Calculated properties

In5P3S3 in Pmm2 / r2SCAN+rVV10 / magnetic moment per formula unit: 0.00 μB
KMnHfF7 in Cmcm / PBE+U (remark: another spin order may be lower) / magnetic moment: 5.0 μB/formula unit
Sr3Mn3Mo2O12 in P1 / r2SCAN+U / total magnetic moment: 0.00 μB per formula unit
Be2BPN4 in I-4 / HSE06 / total magnetic moment: 0.00 μB per formula unit